At the r2SCAN level, GaZr₂SbSe₂ in P4̄m2 shows a net magnetic moment of 0.00 μB/formula unit.
At the r2SCAN level, Sr₂Ag₂O₃ in C2/m shows a total magnetic moment of 0.00 μB per formula unit.
According to r2SCAN, Li₂MnZrS₄ in P2/m has a magnetic moment per formula unit of 0.00 μB.
According to PBEsol, Nb₅Ga₃ in I4/mcm has a magnetic moment per formula unit of 0.00 μB.